Calculated properties

monoclinic NaNiO$_2$, calculated at 600 K by r²SCAN+U => κ$_{lat}$ 7.9 W m-1 K-1, lattice thermal conductivity κ$_{pure}$ of isotopically pure material 7.9 W m-1 K-1, phonon thermal conductivity for a grain size of 100 nm 6.8 W m-1 K-1, phonon thermal diffusivity 2.0 mm²/s, C$_V$ 3.93 MJ/(m³ K), anharmonic phonon linewidth as a percentage of phonon frequency (weighted by heat capacity) 3.7
CoB (Pnma), at 600 K by r²SCAN => κ$_L$ along a 9.3 W m-1 K-1, lattice thermal conductivity along the b axis 16 W m-1 K-1, κ$_{lat}$ (c axis) 19 W m-1 K-1